First-principles data

compound & symmetry & theory & result \\
\hline
β-Nb$_2$C & P$\bar{3}$1m & LAK & unit-cell volume (9 atoms) 129.8 Å³ \\
monoclinic Tl$_2$ZrSe$_3$ & P2$_1$/m & r2SCAN meta-GGA & unit-cell volume 346.3 Å³; number of formula units Z 2; volume per atom 28.86 Å³ \\
hexagonal Na$_3$LiAl$_4$C$_4$ & P$\bar{6}$m2 & r2SCAN meta-GGA & unit-cell volume (12 atoms) 178.0 Å³ \\
Sn & Pm-3m & SCAN & unit-cell volume (1 atom) 28.39 Å³ \\
PbSn4Te5 & I4/mmm & DFT (PBEsol) & unit-cell volume (20 atoms) 632.2 Å³; volume per atom 31.61 Å³ \\
orthorhombic Ta$_5$NbC$_2$N$_4$ & Amm2 & r2SCAN meta-GGA & unit-cell volume 279.1 Å³; number of formula units Z 2 \\
tetragonal RuO$_2$ & P4$_2$/mnm & PET-OMAD-S (machine-learned potential) & unit-cell volume (Z = 2) 61.76 Å³ \\
cubic ZrIrZnIn & F$\bar{4}$3m & r2SCAN meta-GGA & unit-cell volume 277.4 Å³; number of atoms in the cell 16 \\
cubic IrPt$_6$Ge & Fm$\bar{3}$m & r2SCAN meta-GGA & unit-cell volume (Z = 4) 483.2 Å³ \\
monoclinic BaSrCa$_4$O$_6$ & C2/m & MACE-MPA-0 (machine-learned potential) & unit-cell volume (24 atoms) 382.0 Å³ \\
tetragonal CaPbSn$_2$O$_6$ & P4/mmm & DFT (PBEsol) & unit-cell volume (Z = 1) 132.8 Å³; volume per atom 13.28 Å³ \\
tetragonal HfCo$_2$B$_2$ & I4/mmm & r2SCAN meta-GGA & unit-cell volume (Z = 2) 100.0 Å³ \\
hexagonal V$_5$Ge$_3$B & P6$_3$/mcm & r2SCAN meta-GGA & unit-cell volume 229.0 Å³; number of atoms in the cell 18; volume per atom 12.72 Å³ \\
cubic (NH$_4$)$_3$CsSn$_4$Cl$_{12}$ & I23 & r²SCAN+rVV10 & unit-cell volume 1322 Å³; number of formula units Z 2 \\
CdGa2S4 & P-42m & r2SCAN meta-GGA & unit-cell volume (7 atoms) 159.2 Å³; volume per atom 22.75 Å³ \\
PbCl2-type ThS$_2$ & - & vdW-DF-cx & unit-cell volume (12 atoms) 262.7 Å³; volume per atom 21.89 Å³ \\
CaRhSe₃ (calcium rhodium selenide) & Cmcm, #63 & MACE-MPA-0 (machine-learned potential) & unit-cell volume 431.5 Å³; number of atoms in the cell 20 \\
monoclinic ZrSnS$_4$ & P2/m & PBE+D3(BJ) & unit-cell volume 133.9 Å³; number of atoms in the cell 6 \\
orthorhombic Cd$_4$P$_2$I$_3$ & Pbca & vdW-DF3-opt2 & unit-cell volume (Z = 8) 2076 Å³ \\
tetragonal BaPdSi$_3$ & I4mm & HSE06 hybrid DFT & unit-cell volume 196.6 Å³; number of atoms in the cell 10; volume per atom 19.66 Å³ \\
rhombohedral ordered Ta$_{1.5}$Nb$_{1.5}$Ir$_{11}$ & R3 & r2SCAN meta-GGA & unit-cell volume (hexagonal axes) 1239 Å³; number of atoms in the cell 84 \\
tetragonal BaCd$_2$AuZn & I4mm & rev-vdW-DF2 & unit-cell volume (10 atoms) 251.7 Å³ \\
rhombohedral NiFe$_2$TiO$_6$ & R3 & DFT (PBE) & unit-cell volume (hexagonal axes, Z = 3) 306.6 Å³; volume per atom 10.22 Å³ \\
Sn2SSe & P4/mmm & r2SCAN meta-GGA & unit-cell volume (4 atoms) 103.8 Å³; volume per atom 25.96 Å³ \\